r²SCAN predicts that Ir substituting for Pt (site 3 of 3) in Th3Pt4 (space group R-3) (12.5% Ir) has a lattice constant a of 13.77 Å, a cell length c of 5.784 Å, an average distance from the impurity site to the 10 nearest atoms of 3.070 Å and a relative change in volume per atom of -0.565 %.
r²SCAN gives tetragonal Y₂Ru₅SnB₂ (space group P4/mbm) an unscreened Drude plasma energy of 3.43 eV, a smallest principal value of unscreened ħω_p of 2.60 eV, a lowest plasmon frequency of 13.34 eV, a fraction of incident sunlight absorbed by an opaque specimen of 47 %, a T_vis of a 10 nm film of 36 % and an energy width ΔE of the hyperbolic window of 0.00 eV.
r²SCAN predicts that brizziite (NaSbO₃) has a basal-plane hole effective mass of 9.2 mₑ and a hole eff. mass (c direction) of 12 mₑ.
HSE06 with spin–orbit coupling predicts that electrons in YMoB4 (space group Pbam) has a maximum power factor divided by relaxation time at 300 K of 23 ×10¹⁰ W/(m K² s), a maximum power factor divided by relaxation time at 600 K of 56 ×10¹⁰ W/(m K² s) and a maximum power factor divided by relaxation time at 900 K of 78 ×10¹⁰ W/(m K² s).
r²SCAN predicts that tetragonal ScMgGa₂ (space group P4/mmm) has a bulk modulus of 74 GPa.
DD-RSH-CAM gives the point defect Mo_{La} in A-La₂O₃ a full width at half maximum of the emission band at 300 K for electron capture at charge +3 of 0.80 eV.
r²SCAN with HSE06 band edges gives the point defect V_{O} in zircon-type ScPO₄ (space group I4₁/amd) a zero-phonon line energy E_ZPL for capture of an electron by the defect with charge +2 of 3.56 eV.
r²SCAN+rVV10 gives AgCuSb2Se4 (space group C2) a reflectivity at 450 nm of 47 %, a reflectivity at 550 nm of 47 %, a reflectivity at 633 nm of 46 % and a reflectivity at 650 nm of 46 %.
r²SCAN+U gives orthorhombic Bi₃MnO₆ (space group Cmc2₁) a nearest-neighbour Mn–O distance of 1.86 Å and a nearest-neighbour Bi–O distance of 2.16 Å.
r²SCAN predicts that orthorhombic YCr₂B₆ (space group Immm) has a logarithmic volume derivative of the magnetic moment of 6.76 and an inverse volume compressibility of 202 GPa.
r²SCAN predicts that cubic MgZrCuAg (space group F-43m) has a ΔH_f of -0.1 eV/atom.
HSE gives rhombohedral Cs₂K₂CdSb₂ (space group R-3m) a calculated smallest direct band-gap energy E_g,dir of 1.43 eV, a calculated band gap including spin-orbit coupling of 1.25 eV and a calculated lowest direct energy gap with spin–orbit effects of 1.25 eV.
r²SCAN predicts that LaAgOS (space group P4/nmm) has a percentage change in lattice constant a for a volume change of 1% of 0.23 and a percent expansion of the c axis for 1% volume expansion of 0.54.
rVV10 predicts that a 2D sheet of rhombohedral Ti₂SbTe₂ (space group R-3m) (2 layers thick) has an energy of cleavage of 0.5 J/m^2.
HSE gives trigonal Ca₂MgS₃ (space group P-3m1) a calculated smallest direct band-gap energy E_g,dir of 4.44 eV and a calculated band gap including spin-orbit coupling of 3.56 eV.
GGA-PBEsol predicts that tetragonal FeRuPt₄Ni₄ (space group P4mm) (-0.75% (110) biaxial strain) has a volume of 13 Å³/atom.